DFT results

According to r2SCAN+U, KLiNi2O4 in P21/c has a total magnetic moment of 0.00 μB/formula unit.

At the r2SCAN level, ScMo2Al4 in I4/mmm shows a total magnetic moment of 0.00 μB/formula unit.

At the r2SCAN level, Sr$_{2}$CuO$_{4}$ in No. 139 shows a total magnetic moment of 0.00 μB/formula unit.

According to PBE, Y$_{2}$TiSb$_{3}$ in No. 166 has a total magnetic moment of 0.00 μB/formula unit.

According to r2SCAN, HfFeZn2 in R-3m (remark: the magnetic order is undecided) has a total magnetic moment of 0.38 μB/formula unit.

At the RPBE level, Mn$_{5}$S$_{8}$ in No. 12 shows a total magnetic moment of 2.10 μB/formula unit.

At the r2SCAN level, Ba$_{3}$SrTi$_{4}$O$_{12}$ in No. 107 shows a total magnetic moment of 0.00 μB/formula unit.

According to r2SCAN+U, M-type hexaferrite BaM has a total magnetic moment of 20.00 μB/formula unit.